monoclinic C16H8F6 (space group C2/c) by r²SCAN+rVV10 => energy above hull 319 meV/atom, cohesive energy 5.29 eV/atom, density 1.71 g/cm³
Na2CaGe6O14 (space group C2) by r²SCAN => energy above hull 11 meV/atom, cohesive energy 4.95 eV/atom, density 4.42 g/cm³
triclinic Dy7C2OI12 (space group P-1) by r²SCAN+rVV10 (remark: 4f levels left out) => energy above hull 8 meV/atom, density 6.00 g/cm³, formation energy with spin-orbit coupling -1.652 eV/atom; vs observed: density 5.942 g/cm³ (single crystal, 293 K, X-ray density, single-crystal X-ray diffraction)
monoclinic Ca5MnO6 (space group C2/m) by r²SCAN+U => energy above hull 16 meV/atom, density 3.66 g/cm³
GaSF (space group Pmn21) by r²SCAN+rVV10 => energy above hull 141 meV/atom, cohesive energy 3.95 eV/atom, density 3.53 g/cm³
orthorhombic Rb2CdCl3F (space group Immm) by r²SCAN+rVV10 => energy above hull 22 meV/atom, cohesive energy 3.29 eV/atom, density 3.60 g/cm³
orthorhombic cesium lead tribromide (space group Pnma) by r²SCAN+rVV10 => energy above hull 14 meV/atom, cohesive energy 3.14 eV/atom, density 4.92 g/cm³, formation energy with spin-orbit coupling -1.422 eV/atom; vs observed: density 4.86 g/cm³ (orthorhombic)
monoclinic SrCuScS3 (space group C2/m) by r²SCAN => energy above hull 90 meV/atom, cohesive energy 4.87 eV/atom, density 3.97 g/cm³
tetragonal Cs2ZrI2Br4 (space group I4/mmm) by r²SCAN+rVV10 => energy above hull 7 meV/atom, cohesive energy 3.59 eV/atom, density 4.52 g/cm³, formation energy with spin-orbit coupling -1.760 eV/atom
rhombohedral Tl3Np3GeS8 (space group R-3m) by r²SCAN+rVV10 => energy above hull 97 meV/atom, cohesive energy 4.60 eV/atom, density 6.67 g/cm³
C7H4EuO5P (space group Pna21) by r²SCAN+rVV10 => energy above hull 197 meV/atom, cohesive energy 5.67 eV/atom, density 2.92 g/cm³
K2Cu2HfS4 (space group C2/m) by r²SCAN => energy above hull 0.0 meV/atom, cohesive energy 4.36 eV/atom, density 4.59 g/cm³, formation energy with spin-orbit coupling -1.282 eV/atom
monoclinic RbTl2BSe3 (space group P2_1/m) by r²SCAN+rVV10 => energy above hull 5 meV/atom, cohesive energy 3.48 eV/atom, density 6.19 g/cm³, formation energy with spin-orbit coupling -0.592 eV/atom
AgFe2GaTe4 (space group I-42m) by r²SCAN+rVV10 => energy above hull 83 meV/atom, cohesive energy 3.38 eV/atom, density 5.78 g/cm³, formation energy with spin-orbit coupling -0.110 eV/atom
monoclinic Ac2HgO4 (space group C2/m) by r²SCAN => energy above hull 0.0 meV/atom, cohesive energy 5.48 eV/atom, density 8.72 g/cm³, formation energy with spin-orbit coupling -2.784 eV/atom
trigonal RbGaBiH (space group P3m1) by r²SCAN+rVV10 => energy above hull 0.0 meV/atom, cohesive energy 2.53 eV/atom, density 5.60 g/cm³, formation energy with spin-orbit coupling -0.332 eV/atom
3C-gallium(III) phosphide by r²SCAN => energy above hull 0.0 meV/atom, cohesive energy 3.64 eV/atom, density 4.13 g/cm³; vs observed: cohesive energy 165.6 kcal/mol (298 K), density 4.1297 g/cm³ (single crystal, 300 K)
rhombohedral Ba2CeFe2O6 (space group R-3m) by r²SCAN+U => energy above hull 80 meV/atom, density 5.49 g/cm³
monoclinic C5H5N3O4 (space group P2_1/c) by r²SCAN+rVV10 => energy above hull 341 meV/atom, cohesive energy 4.83 eV/atom, density 1.85 g/cm³
orthorhombic RbCeNiS3 (space group Cmcm) by r²SCAN+rVV10 => energy above hull 28 meV/atom, cohesive energy 4.78 eV/atom, density 4.27 g/cm³
monoclinic Cs6AuBr2Cl3 (space group C2/m) by r²SCAN+rVV10 => energy above hull 54 meV/atom, cohesive energy 3.14 eV/atom, density 3.97 g/cm³, formation energy with spin-orbit coupling -1.845 eV/atom
rhombohedral Cs3Gd2Br9 (space group R-3c) by r²SCAN+rVV10 => energy above hull 0.0 meV/atom, cohesive energy 3.88 eV/atom, density 4.66 g/cm³
hexagonal Ca2CuZn2P3 (space group P6_3/mmc) by r²SCAN => energy above hull 0.0 meV/atom, cohesive energy 3.55 eV/atom, density 4.07 g/cm³
monoclinic Pb3Al2F12 (space group P2_1/c) by r²SCAN => energy above hull 0.0 meV/atom, cohesive energy 4.74 eV/atom, density 6.59 g/cm³, formation energy with spin-orbit coupling -3.132 eV/atom